* AlCuNiZr (P6_3mc, hexagonal): PET-OMat-S (machine-learned potential) polycrystalline shear modulus in the Voigt-Reuss-Hill approximation 60.76 GPa, polycrystalline Young's modulus (Hill) 158.4 GPa, elastic stiffness coefficient c11 220.2 GPa, elastic stiffness coefficient c12 101.3 GPa, elastic stiffness coefficient c13 85.57 GPa, elastic stiffness coefficient c33 224.1 GPa
* RhNiMg4 (P2/m, monoclinic): HSE06 average volume per atom 16.9 Å3/atom
* tetragonal CsO2: RPBE E_form -0.77 eV/atom; vs experimental value: formation enthalpy -289.5 kJ/mol (single crystal, 298 K)
* Mo2Ru2Nb3 (R-3m, rhombohedral): r²SCAN density of states within about 0.2 eV of the Fermi energy 0.866 states/eV per atom
* V9Mn8Fe2 (R3), (11-20) surface: r²SCAN specific surface energy 2.47 J/m²
* AlPd6Sc2 (R-3m, rhombohedral): r²SCAN reflectivity for light of wavelength 450 nm 58 %, reflectivity for light of wavelength 550 nm 59 %, reflectivity for light of wavelength 633 nm 55 %, reflectivity for light of wavelength 650 nm 54 %
* Zn6IrRhSr2 (R-3m, rhombohedral): r²SCAN main component Vzz of the EFG tensor at Sr 0.06 ×10²¹ V/m², Sr NQCC (absolute value) 0.417 MHz, frequency of the uppermost Sr NQR line 0.070 MHz, main component Vzz of the EFG tensor at Rh 2.12 ×10²¹ V/m², asymmetry parameter of the electric field gradient at Rh 0.00
* InAgBaF6 (P312, trigonal): r²SCAN NLO coefficient d_powder 0.19 pm/V, largest nonlinear optical coefficient d with fundamental and second harmonic polarised in the same direction 0.28 pm/V, Miller δ 0.104 pm/V
* InAu5Ba12 (Immm, orthorhombic): r²SCAN per-atom electron population of the occupied In(5p) states 3.5, In 5p-band center vs. EF (occupied states) -0.69 eV
* GaAu2Y3 (P4/mmm, tetragonal): PBEsol B0 86 GPa
* Cs3AtCl2 (P-3m1, trigonal): r2SCAN+rVV10 E above hull 51 meV/atom, ρ 4.02 g cm⁻³, ΔHf (incl. SOC) -2.011 eV/atom
* Sn2Na3ClF6 (R-3c, rhombohedral), electrons in the conduction band: HSE06 + spin-orbit coupling maximum power factor divided by relaxation time at 300 K 16 ×10¹⁰ W/(m K² s), maximum power factor divided by relaxation time at 600 K 32 ×10¹⁰ W/(m K² s), maximum power factor divided by relaxation time at 900 K 48 ×10¹⁰ W/(m K² s)
* TiHfMgO5 (Cmc2_1, orthorhombic): WC (remark: doubtful: it includes the strain energy of another functional's geometry) E_form -3.30 eV/atom
* Mg4TeSe2S (Pmn21), temperature: 300: derived from AMSET without the carriers' screening of phonons (r2SCAN's bands fitted to HSE06's, with spin-orbit coupling), and from the phonons' Boltzmann equation (r2SCAN) figure of merit zT at 600 K and optimal hole doping, with κl scaled from its 300 K value 0.0334
* WCsAsO6 (Ima2, orthorhombic): r²SCAN per-atom electron population of the occupied Cs(5p) states 6.0, barycentre of the filled part of the Cs 5p band referenced to the valence band edge Ev -5.93 eV, per-atom electron population of the occupied W(5d) states 3.1, barycentre of the filled part of the W 5d band referenced to the valence band edge Ev -4.57 eV, per-atom electron population of the occupied As(4s) states 0.6, barycentre of the filled part of the As 4s band referenced to the valence band edge Ev -9.88 eV
* FeCaP2O7 (P-1, triclinic): HSE06 calculated bandgap energy 4.29 eV
* CsCuO2 (Cmcm): r²SCAN elastic constant C11 31.9 GPa, elastic constant C12 28.1 GPa, elastic constant C13 14.0 GPa, elastic constant C22 53.4 GPa, elastic constant C23 18.2 GPa, elastic constant C33 158 GPa
* Hf2Mg2SrO7 (I4/mmm, tetragonal): r²SCAN average volume per atom 12.4 Å3/atom
* 2H-TaS2: r2SCAN+rVV10 shifted to the HSE06 gap calculated blueshift of the absorption onset from the bandgap 0.02 eV, direct optical absorption coefficient α at λ = 589 nm 12 per μm, ideal solar conversion efficiency of a 0.5 micron thick PV cell without phonon-assisted absorption 12.3 %
* Sc2Pd3Au4 (C2/m): r²SCAN real part of the dielectric constant at a wavelength of 633 nm 4.0, dielectric loss factor ε″ at 633 nm wavelength 18
* SnInNaS4 (I-4, tetragonal): r2SCAN+rVV10 in-plane (ab) hole effective mass 2.4 mₑ, mh* along c 1.2 mₑ
* L21 AlNbNi2: BLYP E_form -0.45 eV/atom
* Ti2GeO6(010) surface (C2/c, monoclinic), slab thickness = 12.3 Å: r²SCAN surface ionization potential (IP) 6.81 eV
* Sr1.9Ba1.1V2O8 (R-3m), random alloy: HSE06 (remark: The cell didn't keep the structure that is given, since the atoms of one kind of site moved 0.17 Å together, so its values are those of a distorted form) bandgap calculated with spin–orbit coupling (SOC) 5.32 eV, calculated minimum direct band gap 5.55 eV
* Co2HoGe2(101) surface (I4/mmm, tetragonal), Ho-terminated, with Co beneath and, on the other side, Co-terminated, with Ge beneath: r²SCAN surface energy averaged over both terminations 1.87 J/m², mean direction-averaged surface stress (tensile positive) 0.3 N/m
* YN (100) covered by RhSi (100): r2SCAN+rVV10 with HSE06 band edges (remark: this method failed a lab check: a barrier's change between two metals on one substrate) barrier height ΦBn -0.21 eV, barrier height ΦBp 1.27 eV
* Pb2Se5 (P1), holes: r2SCAN + spin-orbit coupling (remark: The undoped crystal's own electrons and holes change the coefficient by 10 μV/K or more up to 10¹⁸ per cm³ at 300 K, up to 10¹⁹ at 600 K and up to 10²⁰ at 900 K, and the second set's often at heavier doping and lower temperature too. Those values, of which some even have their sign reversed, hang on the gap, and on giving electrons and holes the same relaxation time. r2SCAN usually makes a gap too narrow. HSE06 gives these bands a gap of 0.59 eV) 300 K Seebeck coefficient when doped to 1e+18 carriers per cubic centimeter 367 μV K⁻¹, 300 K Seebeck coefficient when doped to 1e+19 carriers per cubic centimeter 251 μV K⁻¹, 300 K Seebeck coefficient when doped to 1e+20 carriers per cubic centimeter 104 μV K⁻¹, 300 K Seebeck coefficient when doped to 1e+21 carriers per cubic centimeter 62 μV K⁻¹
* tetragonal HfO2, C interstitial (C_i): DD-RSH-CAM donor level (+/0) above Ev 4.74 eV, donor level (+/0) below Ec 2.65 eV
* Ag3Y3SbS8 (R-3m, rhombohedral): r²SCAN color coordinate L* 57, a* -1, colour coordinate b* -3, CIELAB chroma 3
* AlPd4Y5 (P4/mmm, tetragonal): r²SCAN DOS(EF) 0.54 per eV per atom
* Ga8Pt6Si (R-3, rhombohedral), neutral Ga vacancy (V_Ga) (11-fold site), 30-atom host supercell: N12 density of states within about 0.4 eV of the Fermi energy 0.255 states/eV per atom
* Al3GaAu4Ca2 (P-4m2, tetragonal): r²SCAN σ_abs/V for a small spherical nanoparticle in water at λ = 400–700 nm 24 μm²/μm³, σ_abs/V for a small spherical nanoparticle in water at λ = 700–1350 nm 3.9 μm²/μm³